DFT results

At the DFT-r2SCAN level, Zn2In2O5 [R3m] shows a n(Zn 3d) per atom summed over filled states of 9.9, a centre of gravity of the occupied Zn 3d states with respect to the top of the valence band of -4.13 eV, a n(In 5s) per atom summed over filled states of 0.5, a centre of gravity of the occupied In 5s states with respect to the top of the valence band of -4.83 eV, a n(In 5p) per atom summed over filled states of 0.7 and a centre of gravity of the occupied In 5p states with respect to the top of the valence band of -3.22 eV. At the r2SCAN+U level, RbPuVF6 [Imma] shows a n(V 3d) per atom summed over filled states of 3.4, a centre of gravity of the occupied V 3d states with respect to the top of the valence band of -0.86 eV, a n(F 2p) per atom summed over filled states of 5.6 and a centre of gravity of the occupied F 2p states with respect to the top of the valence band of -6.11 eV. At the DFT-r2SCAN level, double perovskite Ba$_2$LuNbO$_6$ shows a n(Nb 4d) per atom summed over filled states of 2.6, a centre of gravity of the occupied Nb 4d states with respect to the top of the valence band of -3.33 eV, a n(O 2p) per atom summed over filled states of 5.1 and a centre of gravity of the occupied O 2p states with respect to the top of the valence band of -1.80 eV. At the r2SCAN+rVV10 level, AgMg$_3$Cl$_8$ [#12] shows a n(Ag 4d) per atom summed over filled states of 9.5, a centre of gravity of the occupied Ag 4d states with respect to the top of the valence band of -3.30 eV, a n(Cl 3p) per atom summed over filled states of 5.7 and a centre of gravity of the occupied Cl 3p states with respect to the top of the valence band of -2.44 eV. At the DFT-r2SCAN level, Yb(NH$_2$)$_2$ [#141] shows a n(H 1s) per atom summed over filled states of 0.4 and a band center ε_1s − E$_F$ of occupied H states of -9.42 eV. At the DFT-r2SCAN level, Ba$_2$InSn$_7$ [#115] shows a n(Sn 5s) per atom summed over filled states of 1.5, a band center ε_5s − E$_F$ of occupied Sn states of -7.40 eV, a n(Sn 5p) per atom summed over filled states of 2.8 and a band center ε_5p − E$_F$ of occupied Sn states of -3.04 eV. At the DFT-r2SCAN level, V2IrN [R-3m] shows a n(V 3d) per atom summed over filled states of 3.7, a band center ε_3d − E$_F$ of occupied V states of -3.01 eV, a n(Ir 5d) per atom summed over filled states of 7.9, a band center ε_5d − E$_F$ of occupied Ir states of -3.56 eV, a n(N 2p) per atom summed over filled states of 4.1 and a band center ε_2p − E$_F$ of occupied N states of -6.96 eV. According to DFT-r2SCAN, CaNi$_4$Zn$_8$ [#139] has a n(Ni 3d) per atom summed over filled states of 9.1, a band center ε_3d − E$_F$ of occupied Ni states of -1.82 eV, a n(Zn 3d) per atom summed over filled states of 10 and a band center ε_3d − E$_F$ of occupied Zn states of -7.52 eV. At the DFT-r2SCAN level, SrMg$_5$Ni$_2$ [#71] shows a n(Ni 3d) per atom summed over filled states of 9.2 and a band center ε_3d − E$_F$ of occupied Ni states of -1.43 eV. According to DFT-r2SCAN, CaPtAgGa$_2$ [#129] has a n(Pt 5d) per atom summed over filled states of 9.1, a band center ε_5d − E$_F$ of occupied Pt states of -3.70 eV, a n(Ag 4d) per atom summed over filled states of 9.8, a band center ε_4d − E$_F$ of occupied Ag states of -5.20 eV, a n(Ga 4s) per atom summed over filled states of 1.4 and a band center ε_4s − E$_F$ of occupied Ga states of -6.59 eV. At the r2SCAN+rVV10 level, AgInI$_4$ [#82] shows a n(Ag 4d) per atom summed over filled states of 9.9, a centre of gravity of the occupied Ag 4d states with respect to the top of the valence band of -2.62 eV, a n(In 5s) per atom summed over filled states of 1.1, a centre of gravity of the occupied In 5s states with respect to the top of the valence band of -6.00 eV, a n(In 5p) per atom summed over filled states of 1.6 and a n(I 5p) per atom summed over filled states of 5.3. At the DFT-r2SCAN level, Ca2RhSn2 [C2/m] shows a n(Rh 4d) per atom summed over filled states of 8.6, a band center ε_4d − E$_F$ of occupied Rh states of -2.11 eV, a n(Sn 5s) per atom summed over filled states of 1.6, a band center ε_5s − E$_F$ of occupied Sn states of -7.35 eV, a n(Sn 5p) per atom summed over filled states of 3.3 and a band center ε_5p − E$_F$ of occupied Sn states of -2.19 eV. At the DFT-r2SCAN level, AgCu2O2(SO4)2 [C2/m] shows a n(Ag 4d) per atom summed over filled states of 9.9, a band center ε_4d − E$_F$ of occupied Ag states of -1.03 eV, a n(Cu 3d) per atom summed over filled states of 9.0, a band center ε_3d − E$_F$ of occupied Cu states of -3.37 eV, a n(S 3p) per atom summed over filled states of 1.2 and a band center ε_3p − E$_F$ of occupied S states of -7.03 eV. At the r2SCAN+rVV10 level, C$_9$H$_{12}$ClCuN$_5$O$_6$ [#2] shows a n(N 2p) per atom summed over filled states of 2.9, a centre of gravity of the occupied N 2p states with respect to the top of the valence band of -5.99 eV, a n(H 1s) per atom summed over filled states of 0.5, a centre of gravity of the occupied H 1s states with respect to the top of the valence band of -7.09 eV, a n(Cl 3p) per atom summed over filled states of 5.1 and a centre of gravity of the occupied Cl 3p states with respect to the top of the valence band of -3.74 eV. At the DFT-r2SCAN level, YRh$_4$Ge$_2$ [#62] shows a n(Y 4d) per atom summed over filled states of 2.0, a band center ε_4d − E$_F$ of occupied Y states of -3.01 eV, a n(Rh 4d) per atom summed over filled states of 8.4, a band center ε_4d − E$_F$ of occupied Rh states of -2.60 eV, a n(Ge 4s) per atom summed over filled states of 1.3 and a band center ε_4s − E$_F$ of occupied Ge states of -9.78 eV. According to DFT-r2SCAN, LaPtGe [P-6m2] has a n(Ge 4s) per atom summed over filled states of 1.4, a band center ε_4s − E$_F$ of occupied Ge states of -8.67 eV, a n(Ge 4p) per atom summed over filled states of 3.0 and a band center ε_4p − E$_F$ of occupied Ge states of -2.65 eV. According to r2SCAN+U, LiMoSiO$_4$ [#63] has a n(Mo 4d) per atom summed over filled states of 4.1, a centre of gravity of the occupied Mo 4d states with respect to the top of the valence band of -2.96 eV, a n(Si 3p) per atom summed over filled states of 0.9, a centre of gravity of the occupied Si 3p states with respect to the top of the valence band of -5.64 eV, a n(O 2p) per atom summed over filled states of 5.1 and a centre of gravity of the occupied O 2p states with respect to the top of the valence band of -4.19 eV. At the DFT-r2SCAN level, La5Pd2Pt5 [C2/m] shows a n(Pt 5d) per atom summed over filled states of 9.0 and a band center ε_5d − E$_F$ of occupied Pt states of -3.26 eV. At the r2SCAN+U level, Mg30AlTiO32 [P4/mmm] shows a n(Al 3p) per atom summed over filled states of 0.7, a centre of gravity of the occupied Al 3p states with respect to the top of the valence band of -8.92 eV, a n(Ti 3d) per atom summed over filled states of 3.2, a centre of gravity of the occupied Ti 3d states with respect to the top of the valence band of -0.92 eV, a n(O 2p) per atom summed over filled states of 5.5 and a centre of gravity of the occupied O 2p states with respect to the top of the valence band of -7.09 eV. According to DFT-r2SCAN, IrPdIn$_2$ [#225] has a n(Ir 5d) per atom summed over filled states of 8.3, a band center ε_5d − E$_F$ of occupied Ir states of -2.52 eV, a n(Pd 4d) per atom summed over filled states of 9.4, a band center ε_4d − E$_F$ of occupied Pd states of -3.38 eV, a n(In 5s) per atom summed over filled states of 1.0 and a band center ε_5s − E$_F$ of occupied In states of -7.02 eV. According to DFT-r2SCAN, Ca$_3$NiPd [#11] has a n(Ni 3d) per atom summed over filled states of 9.1, a band center ε_3d − E$_F$ of occupied Ni states of -1.70 eV, a n(Pd 4d) per atom summed over filled states of 9.7 and a band center ε_4d − E$_F$ of occupied Pd states of -2.91 eV. According to DFT-r2SCAN, Ti$_3$O$_3$N$_2$ [#36] has a n(Ti 3d) per atom summed over filled states of 2.0, a centre of gravity of the occupied Ti 3d states with respect to the top of the valence band of -3.26 eV, a n(O 2p) per atom summed over filled states of 4.9, a centre of gravity of the occupied O 2p states with respect to the top of the valence band of -3.79 eV, a n(N 2p) per atom summed over filled states of 4.1 and a centre of gravity of the occupied N 2p states with respect to the top of the valence band of -1.73 eV. According to r2SCAN+rVV10, BaPtBr$_4$ [#119] has a n(Ba 5p) per atom summed over filled states of 6.0, a centre of gravity of the occupied Ba 5p states with respect to the top of the valence band of -12.11 eV, a n(Pt 5d) per atom summed over filled states of 8.8, a centre of gravity of the occupied Pt 5d states with respect to the top of the valence band of -1.63 eV, a n(Br 4p) per atom summed over filled states of 5.5 and a centre of gravity of the occupied Br 4p states with respect to the top of the valence band of -2.41 eV. According to r2SCAN+rVV10, TlAgBaCl6 [P312] has a n(Tl 6s) per atom summed over filled states of 1.0, a centre of gravity of the occupied Tl 6s states with respect to the top of the valence band of -6.88 eV, a n(Tl 6p) per atom summed over filled states of 1.3, a n(Ag 4d) per atom summed over filled states of 9.9, a centre of gravity of the occupied Ag 4d states with respect to the top of the valence band of -1.48 eV and a n(Ba 5p) per atom summed over filled states of 6.0.